r2SCAN with HSE06 band edges gives interstitial W in La2W2O9 in P-1 an unpaired-electron count n$_{unp}$ at a net charge of +6 of 0.00, an unpaired-electron count n$_{unp}$ at a net charge of +5 of 1, an unpaired-electron count n$_{unp}$ at a net charge of +4 of 0.00, an unpaired-electron count n$_{unp}$ at a net charge of +3 of 1, an unpaired-electron count n$_{unp}$ at a net charge of +2 of 0.00 and an unpaired-electron count n$_{unp}$ at a net charge of +1 of 1.

r2SCAN with HSE06 band edges predicts that a H interstitial defect in CsBiF$_{6}$ in R$\bar{3}$, rhombohedral has an unpaired-electron count n$_{unp}$ at a net charge of +1 of 0.00 and an unpaired-electron count n$_{unp}$ at a net charge of 0 of 1.

r2SCAN+rVV10 with HSE06 band edges gives Hf substituting for Nb in K$_{3}$NbSe$_{4}$ in Pnma, orthorhombic (remark: further charges may be stable) an unpaired-electron count n$_{unp}$ at a net charge of 0 of 1 and an unpaired-electron count n$_{unp}$ at a net charge of -1 of 0.00.

r2SCAN+rVV10 with HSE06 band edges gives a Sb vacancy defect in CdAlSbTe in R3m, rhombohedral (remark: further charges may be stable) an unpaired-electron count n$_{unp}$ at a net charge of +3 of 0.00, an unpaired-electron count n$_{unp}$ at a net charge of +1 of 0.00, an unpaired-electron count n$_{unp}$ at a net charge of 0 of 1, an unpaired-electron count n$_{unp}$ at a net charge of -1 of 0.00, an unpaired-electron count n$_{unp}$ at a net charge of -2 of 1 and an unpaired-electron count n$_{unp}$ at a net charge of -3 of 0.00.

r2SCAN with HSE06 band edges gives Ni substituting for Ga in Ga$_{2}$AlN$_{3}$ in Imm2, orthorhombic an unpaired-electron count n$_{unp}$ at a net charge of +2 of 1, an unpaired-electron count n$_{unp}$ at a net charge of +1 of 2, an unpaired-electron count n$_{unp}$ at a net charge of 0 of 3 and an unpaired-electron count n$_{unp}$ at a net charge of -1 of 2.

r2SCAN with HSE06 band edges predicts that a Ge vacancy defect in AlGeP in P3m1, trigonal (1c position, (x, y, z) = (2/3, 1/3, 0.65)) (remark: further charges may be stable) has an unpaired-electron count n$_{unp}$ at a net charge of 0 of 0.00, an unpaired-electron count n$_{unp}$ at a net charge of -1 of 1 and an unpaired-electron count n$_{unp}$ at a net charge of -2 of 0.00.

r2SCAN with HSE06 band edges gives Eu on La's site in Ba2LaAg5S6 in C2/m an unpaired-electron count n$_{unp}$ at a net charge of 0 of 6 and an unpaired-electron count n$_{unp}$ at a net charge of -1 of 7.

r2SCAN with HSE06 band edges gives O vacancy in Mg5ZnO6 in C2/m (site 8j at 0.25 0.17 0.25) (remark: further charges may be stable) an unpaired-electron count n$_{unp}$ at a net charge of +2 of 0.00, an unpaired-electron count n$_{unp}$ at a net charge of +1 of 1 and an unpaired-electron count n$_{unp}$ at a net charge of 0 of 0.00.

r2SCAN with HSE06 band edges gives Co substituting for Ge in Ca$_{2}$Ge$_{3}$O$_{8}$ in C2/m, monoclinic (Wyck. 2a, frac. coords. 0 0 0) an unpaired-electron count n$_{unp}$ at a net charge of +1 of 2, an unpaired-electron count n$_{unp}$ at a net charge of 0 of 1, an unpaired-electron count n$_{unp}$ at a net charge of -1 of 0.00 and an unpaired-electron count n$_{unp}$ at a net charge of -2 of 3.

r2SCAN+rVV10 with HSE06 band edges gives interstitial H in Rb2(OH)Br in P21/m an unpaired-electron count n$_{unp}$ at a net charge of +1 of 0.00, an unpaired-electron count n$_{unp}$ at a net charge of 0 of 1 and an unpaired-electron count n$_{unp}$ at a net charge of -1 of 0.00.

r2SCAN with HSE06 band edges gives Pb substituting for Bi in TbBi$_{2}$O$_{4}$Br in P4/mmm, tetragonal an unpaired-electron count n$_{unp}$ at a net charge of +1 of 0.00, an unpaired-electron count n$_{unp}$ at a net charge of 0 of 1 and an unpaired-electron count n$_{unp}$ at a net charge of -1 of 0.00.

r2SCAN with HSE06 band edges gives Ta substituting for U in delta-UO$_{3}$ (remark: The perfect crystal gains by a distortion that a defect or a carrier set off in another calculation, so it is probably unstable at 0 K, and these numbers are for the undistorted form) an unpaired-electron count n$_{unp}$ at a net charge of 0 of 1 and an unpaired-electron count n$_{unp}$ at a net charge of -1 of 0.00.

r2SCAN+rVV10 with HSE06 band edges predicts that interstitial Se in ordered Mg$_{0.5}$Cd$_{0.5}$Se in P$\bar{4}$m2, tetragonal has an unpaired-electron count n$_{unp}$ at a net charge of +1 of 1 and an unpaired-electron count n$_{unp}$ at a net charge of 0 of 0.00.

r2SCAN with HSE06 band edges gives interstitial F in Li$_{2}$B$_{6}$O$_{9}$F$_{2}$ in Cc, monoclinic an unpaired-electron count n$_{unp}$ at a net charge of +1 of 0.00, an unpaired-electron count n$_{unp}$ at a net charge of 0 of 1 and an unpaired-electron count n$_{unp}$ at a net charge of -1 of 0.00.

r2SCAN+rVV10 with HSE06 band edges gives As on Ga's site in Ga4SbAs3 in P-43m (remark: further charges may be stable) an unpaired-electron count n$_{unp}$ at a net charge of +2 of 0.00, an unpaired-electron count n$_{unp}$ at a net charge of +1 of 1 and an unpaired-electron count n$_{unp}$ at a net charge of 0 of 0.00.

r2SCAN with HSE06 band edges predicts that a Hf vacancy defect in pyrochlore La$_{2}$Hf$_{2}$O$_{7}$ has an unpaired-electron count n$_{unp}$ at a net charge of +4 of 2, an unpaired-electron count n$_{unp}$ at a net charge of +1 of 1, an unpaired-electron count n$_{unp}$ at a net charge of 0 of 0.00, an unpaired-electron count n$_{unp}$ at a net charge of -1 of 1, an unpaired-electron count n$_{unp}$ at a net charge of -2 of 0.00 and an unpaired-electron count n$_{unp}$ at a net charge of -4 of 0.00.

r2SCAN with HSE06 band edges predicts that W substituting for Nb in CuNbO$_{3}$ in P2$_{1}$/c, monoclinic (remark: further charges may be stable) has an unpaired-electron count n$_{unp}$ at a net charge of +1 of 0.00 and an unpaired-electron count n$_{unp}$ at a net charge of 0 of 1.

r2SCAN with HSE06 band edges predicts that a S vacancy defect in BiIrS in P2$_{1}$3, cubic (remark: further charges may be stable) has an unpaired-electron count n$_{unp}$ at a net charge of 0 of 0.00 and an unpaired-electron count n$_{unp}$ at a net charge of -1 of 1.

r2SCAN with HSE06 band edges gives Sn substituting for In in In$_{2}$MoO$_{6}$ in P4$_{2}$/mnm, tetragonal (remark: further charges may be stable; Its formation energy is below zero at every Fermi level, so either the crystal takes up this defect in bulk, or a competing phase that would limit it isn't listed) an unpaired-electron count n$_{unp}$ at a net charge of +1 of 0.00 and an unpaired-electron count n$_{unp}$ at a net charge of 0 of 1.

r2SCAN+rVV10 with HSE06 band edges predicts that Cr substituting for Cd in CdTe has an unpaired-electron count n$_{unp}$ at a net charge of +1 of 3, an unpaired-electron count n$_{unp}$ at a net charge of 0 of 4 and an unpaired-electron count n$_{unp}$ at a net charge of -1 of 5.

r2SCAN+rVV10 with HSE06 band edges predicts that a Sn-on-Zn antisite in Ag$_{2}$ZnSnTe$_{4}$ in I$\bar{4}$, tetragonal (remark: further charges may be stable) has an unpaired-electron count n$_{unp}$ at a net charge of +2 of 0.00, an unpaired-electron count n$_{unp}$ at a net charge of +1 of 1 and an unpaired-electron count n$_{unp}$ at a net charge of 0 of 0.00.

r2SCAN+rVV10 with HSE06 band edges predicts that Al on P's site in Sr3AlP3 in Cmce (site 8f at 0 0.21 0.4) has an unpaired-electron count n$_{unp}$ at a net charge of +4 of 0.00, an unpaired-electron count n$_{unp}$ at a net charge of +3 of 1, an unpaired-electron count n$_{unp}$ at a net charge of +2 of 0.00 and an unpaired-electron count n$_{unp}$ at a net charge of -1 of 1.

r2SCAN with HSE06 band edges predicts that Cu on Sr's site in Sr2CuO2Br in R-3m has an unpaired-electron count n$_{unp}$ at a net charge of 0 of 1 and an unpaired-electron count n$_{unp}$ at a net charge of -1 of 0.00.

r2SCAN with HSE06 band edges gives Cl substituting for O in M'-YTaO$_{4}$ (at (x, y, z) = (0.25, 0.08, 0.6), Wyckoff 4g) an unpaired-electron count n$_{unp}$ at a net charge of +1 of 0.00, an unpaired-electron count n$_{unp}$ at a net charge of 0 of 1 and an unpaired-electron count n$_{unp}$ at a net charge of -1 of 0.00.